Calculated properties

## ZnNbF6 (space group #12)
r2SCAN results
unit cell volume (16 atoms): 231.5 Å³

## wurtzite GaN
PBEsol results
unit cell volume (4 atoms): 45.48 Å³
volume per atom: 11.37 Å³

## K4NaIn2SbTe4S4 (space group #111)
r2SCAN+rVV10 results
unit cell volume: 491.5 Å³
number of atoms in the cell: 16

## V9CN8 (space group #187)
r2SCAN results
unit cell volume: 153.9 Å³
number of atoms in the cell: 18
volume per atom: 8.550 Å³

## InCrTe2 (space group #166)
r2SCAN+rVV10 results
unit cell volume (hexagonal axes): 320.4 Å³
number of formula units Z: 3
volume per atom: 26.70 Å³

## Pd6In2B (space group P-62m)
r2SCAN results
unit cell volume: 136.3 Å³
number of atoms in the cell: 9

## WMo5Pt2 (space group #115)
r2SCAN results
unit cell volume: 124.1 Å³
number of formula units Z: 1

## MnNi3 (space group #194)
r2SCAN results
unit cell volume (16 atoms): 178.7 Å³

## HfMoB4 (space group #71)
r2SCAN results
unit cell volume (12 atoms): 111.2 Å³

## Nb2InN (space group #194)
r2SCAN results
unit cell volume: 124.5 Å³
number of atoms in the cell: 8
volume per atom: 15.56 Å³

## NiPtCd2Al8 (space group #10)
WC results
unit cell volume: 220.6 Å³
number of formula units Z: 1
volume per atom: 18.38 Å³

## Nb3MoAl2C2 (space group #156)
HSE12s results
unit cell volume: 111.9 Å³
number of atoms in the cell: 8

## LiGd5 (space group #51)
r2SCAN results
unit cell volume (12 atoms): 379.8 Å³
volume per atom: 31.65 Å³

## MgZn4S2Se3 (space group R3m)
HSE06 results
unit cell volume (hexagonal axes): 673.0 Å³
number of formula units Z: 3

## ZrS2 (space group Fm-3m)
PBE results
unit cell volume (12 atoms): 245.6 Å³
volume per atom: 20.47 Å³

## YCoNi (space group #74)
r2SCAN results
unit cell volume: 184.0 Å³
number of formula units Z: 4

## In5AlSb5As (space group P3m1)
PBEsol results
unit cell volume (Z = 1): 391.1 Å³
volume per atom: 32.59 Å³

## VW2 (space group #139)
LDA results
unit cell volume: 86.16 Å³
number of atoms in the cell: 6

## Fe5AlSi4 (space group #19)
r2SCAN results
unit cell volume (40 atoms): 450.0 Å³

## 4H-Ag
CHGNet 0.3.0 (machine-learned potential) results
unit cell volume: 71.95 Å³
number of atoms in the cell: 4
volume per atom: 17.99 Å³

## Ca3AlBi3 (space group #64)
r2SCAN+rVV10 results
unit cell volume: 1782 Å³
number of atoms in the cell: 56

## SrHo2CuO5 (space group #62)
r2SCAN results
unit cell volume (36 atoms): 469.1 Å³
volume per atom: 13.03 Å³

## KWN2F (space group #123)
PBEsol results
unit cell volume (5 atoms): 64.79 Å³

## In2AsSb (space group #216)
r2SCAN results
unit cell volume: 2038 Å³
number of formula units Z: 16

## GaInN2 (space group P3m1)
GFN1-xTB (tight binding) results
unit cell volume: 59.92 Å³
number of formula units Z: 1
volume per atom: 14.98 Å³

## Cs2ThCl4IBr (space group #8)
PET-OMat-S (machine-learned potential) results
unit cell volume: 736.6 Å³
number of formula units Z: 2
volume per atom: 40.92 Å³

## Ga3AlP2Sb2 (space group #160)
SevenNet-0 (machine-learned potential) results
unit cell volume (hexagonal axes): 602.1 Å³
number of formula units Z: 3

## NaLaS2 (space group I41/amd)
PBEsol results
unit cell volume (Z = 4): 396.2 Å³

## Ba5Sr5In2 (space group #12)
r2SCAN results
unit cell volume: 1227 Å³
number of formula units Z: 2

## La6AsP2Te3 (space group #12)
r2SCAN+rVV10 results
unit cell volume: 740.2 Å³
number of formula units Z: 2
volume per atom: 30.84 Å³

## Zr2MoAl3 (space group #166)
r2SCAN results
unit cell volume (hexagonal axes): 321.8 Å³
number of atoms in the cell: 18

## Zr2TiNi4P4 (space group #6)
r2SCAN results
unit cell volume: 155.8 Å³
number of formula units Z: 1